1T-platinum ditelluride (PtTe2) | r²SCAN+rVV10 | isochoric heat capacity CV at T = 50 K 31.2 J/(mol K) | isochoric heat capacity CV at T = 100 K 57.3 J/(mol K) | isochoric heat capacity CV at T = 200 K 69.6 J/(mol K) | isochoric heat capacity CV at T = 298 K 72.6 J/(mol K) | isochoric heat capacity CV at T = 600 K 74.1 J/(mol K) | isochoric heat capacity CV at T = 1000 K 74.7 J/(mol K) [experiment: heat capacity 75.4 J/(mol K) (moncheite, 298 K)]
NiSi₃Zr (space group Cmmm, No. 65) | DFT (r2SCAN) | hull distance 0.0 meV atom⁻¹ | E_coh 5.50 eV atom⁻¹ | D(EF) 0.20 per eV per atom | band value of the electronic specific heat coefficient 2.30 mJ/(mol K²) | calculated density 5.20 g/cc
CHoRu₂Si (space group Cmcm, No. 63) | DFT (r2SCAN) | hull distance 0.0 meV atom⁻¹ | D(EF) 0.44 per eV per atom | band value of the electronic specific heat coefficient 5.15 mJ/(mol K²) | calculated density 9.14 g/cc
Cu₄F₁₂Li₃ (space group Im3̄, No. 204) | DFT (r2SCAN) | hull distance 37 meV atom⁻¹ | E_coh 3.83 eV atom⁻¹ | D(EF) 0.26 per eV per atom | band value of the electronic specific heat coefficient 11.4 mJ/(mol K²) | calculated density 4.10 g/cc
P₄SY₅ (space group I4/m, No. 87) | DFT (r2SCAN) | hull distance 0.0 meV atom⁻¹ | E_coh 5.72 eV atom⁻¹ | D(EF) 0.18 per eV per atom | band value of the electronic specific heat coefficient 4.2 mJ/(mol K²) | calculated density 4.42 g/cc
Cs₂F₆Nb (space group P3̄m1, No. 164) | DFT (r2SCAN) | vibrational entropy S_vib at T = 50 K 55.8 J/(mol K) | vibrational entropy S_vib at T = 100 K 131.4 J/(mol K) | vibrational entropy S_vib at T = 200 K 241.2 J/(mol K) | vibrational entropy S_vib at T = 298 K 318.6 J/(mol K) | vibrational entropy S_vib at T = 600 K 465.3 J/(mol K) | vibrational entropy S_vib at T = 1000 K 577.8 J/(mol K)
Co₄Pt₃ (space group I4/mmm, No. 139), (100) surface, 4.0 Å film | PBEsol+DMFT | Sommerfeld parameter γ 249.27 mJ/(mol K²)
AuLa₃N (space group Cmcm, No. 63) | r²SCAN+rVV10 | hull distance 58 meV atom⁻¹ | E_coh 5.25 eV atom⁻¹ | D(EF) 0.75 per eV per atom | band value of the electronic specific heat coefficient 8.85 mJ/(mol K²) | calculated density 8.17 g/cc | E_form (SOC) -0.997 eV atom⁻¹
In3PAsSb (space group P3m1) | DFT (r2SCAN) | 298.15 K entropy 229.50 J/(mol K)
Ag₂MgZn (space group I4̄m2, No. 119) | DFT (r2SCAN) | hull distance 15 meV atom⁻¹ | E_coh 2.35 eV atom⁻¹ | D(EF) 0.22 per eV per atom | band value of the electronic specific heat coefficient 2.04 mJ/(mol K²) | calculated density 7.62 g/cc
NiSn₂Y₆ (space group P6̄2m, No. 189) | DFT (r2SCAN) | hull distance 41 meV atom⁻¹ | E_coh 4.55 eV atom⁻¹ | D(EF) 0.62 per eV per atom | band value of the electronic specific heat coefficient 13.14 mJ/(mol K²) | calculated density 5.58 g/cc | E_form (SOC) -0.566 eV atom⁻¹
CaMnO₃ (calcium manganite) (space group Pnma, No. 62) | r²SCAN+U | isochoric heat capacity CV at T = 50 K 7.0 J/(mol K) | isochoric heat capacity CV at T = 100 K 31.5 J/(mol K) | isochoric heat capacity CV at T = 200 K 73.5 J/(mol K) | isochoric heat capacity CV at T = 298 K 95.0 J/(mol K) | isochoric heat capacity CV at T = 600 K 115.5 J/(mol K) | isochoric heat capacity CV at T = 1000 K 121.5 J/(mol K)
amorphous Ta50Ti42Nb8 oxide | r²SCAN+rVV10 (remark: a learned potential made the glass) | vibrational entropy S_vib at 300 K 2.31 k_B per atom | zero-point vibrational energy 73.0 meV atom⁻¹
Au₂Sb (space group Cmcm, No. 63) | DFT (r2SCAN) | hull distance 46 meV atom⁻¹ | E_coh 3.11 eV atom⁻¹ | D(EF) 0.39 per eV per atom | band value of the electronic specific heat coefficient 2.73 mJ/(mol K²) | calculated density 12.96 g/cc | E_form (SOC) 0.020 eV atom⁻¹
HfNbS₆Zr (space group P312, No. 149) | PBEsol+DMFT | Sommerfeld parameter γ 12.942 mJ/(mol K²)
RuTi₃ (space group Cmcm, No. 63) | PBEsol+DMFT | Sommerfeld parameter γ 10.140 mJ/(mol K²)
Co₃Ni₅ (space group P4/mmm, No. 123) | PBEsol+DMFT | Sommerfeld parameter γ 169.20 mJ/(mol K²)
cubic Pt₃Zr | DFT (PBEsol) | lowest ω_opt(Γ) (< 0 if imaginary) 118.1 cm-1 | average linear CTE at 300 K 7.831 ppm/K | Grüneisen constant γ at 300 K 2.365 | Cp at 300 K 97.92 J/(mol K) | 298.15 K entropy 148.36 J/(mol K)
Al₄Au₇Y₃ (space group C2/m, No. 12) | DFT (r2SCAN) | hull distance 48 meV atom⁻¹ | E_coh 4.36 eV atom⁻¹ | D(EF) 0.43 per eV per atom | band value of the electronic specific heat coefficient 14.3 mJ/(mol K²) | calculated density 10.72 g/cc | E_form (SOC) -0.770 eV atom⁻¹
FeGa₃Ni₂ (space group P4/mmm, No. 123) | DFT (r2SCAN) | hull distance 112 meV atom⁻¹ | E_coh 3.99 eV atom⁻¹ | D(EF) 0.35 per eV per atom | band value of the electronic specific heat coefficient 4.92 mJ/(mol K²) | calculated density 8.61 g/cc
MoTa (space group Fd3̄m, No. 227) | PET-OMAD-S (machine-learned potential) | lowest ω_opt(Γ) (< 0 if imaginary) 169.7 cm-1 | average linear CTE at 300 K 6.094 ppm/K | Grüneisen constant γ at 300 K 1.686 | Cp at 300 K 47.66 J/(mol K) | 298.15 K entropy 65.58 J/(mol K)
RuRhPt2Al4 (space group P4mm), (110) surface, 4.3 Å film | PBEsol+DMFT | Sommerfeld parameter γ 17.464 mJ/(mol K²)
SrAl2(P2O7)2 (space group P-1) | DFT (r2SCAN) | vibrational entropy S_vib at T = 50 K 17 J/(mol K) | vibrational entropy S_vib at T = 100 K 65 J/(mol K) | vibrational entropy S_vib at T = 200 K 183 J/(mol K) | vibrational entropy S_vib at T = 298 K 294 J/(mol K) | vibrational entropy S_vib at T = 600 K 565 J/(mol K) | vibrational entropy S_vib at T = 1000 K 804 J/(mol K)
Zr3Pd2Zn (space group P4/mmm) | DFT (r2SCAN) | hull distance 75 meV atom⁻¹ | E_coh 4.94 eV atom⁻¹ | D(EF) 0.90 per eV per atom | band value of the electronic specific heat coefficient 12.66 mJ/(mol K²) | calculated density 8.27 g/cc